Q: What does DFT (r2SCAN) give for Sr2PdAu3Ge4 (I212121)?
A: The cell volume is 841.1 Å³ and the number of atoms in the cell is 40.